When Si vacancy in Ag2CdSiTe2Se2 (C2) is calculated with HSE06 (remark: further charges may be stable), the transition level above valence band (+2/0) is 0.55 eV, the transition level below conduction band (+2/0) is 0.78 eV, the transition level above valence band (0/-2) is 1.12 eV, the transition level below conduction band (0/-2) is 0.21 eV, the transition level above valence band (-2/-3) is 1.20 eV and the transition level below conduction band (-2/-3) is 0.13 eV.